Simulation summary

orthorhombic MgZrN2 (Pnma, No. 62) / LDA / computed band gap: 1.31 eV
tetragonal Ag9In2Bi (P4/mmm, No. 123) / r²SCAN / electrons per atom (filled shells, Bi 6s): 1.9 / band centre from the Fermi level (filled shells, Bi 6s): -11.11 eV / electrons per atom (filled shells, Bi 6p): 3.7 / band centre from the Fermi level (filled shells, Bi 6p): -3.33 eV
defect chalcopyrite manganese gallium selenide / HSE06 / lowest optical phonon at the zone centre (negative if imaginary): 74.69 cm⁻¹
Li2MoCl6 (R-3) / r2SCAN+U+rVV10 / energy above hull: 0.0 meV/atom / density: 2.78 g/cm³